| formula | space group | case | theory | calculated smallest direct gap [eV] | experimental value |
|---|---|---|---|---|---|
| KF | Fm-3m | at 9 GPa | GW (G₀W₀@PBE) | 10.83 | KF (Fm-3m) at ambient pressure: band gap = 10.5 eV |
| tetragonal ZnMg2O3 | I4/mmm, tetragonal | - | LDA (VWN) | 3.347 | - |
| rhombohedral Ba2AsCl | R-3m, rhombohedral | - | WC | 0.964 | - |
| fluorite-type SrCl2 | Fm-3m, cubic | - | GW (G₀W₀@LDA) | 8.068 | band gap = 7.5 eV |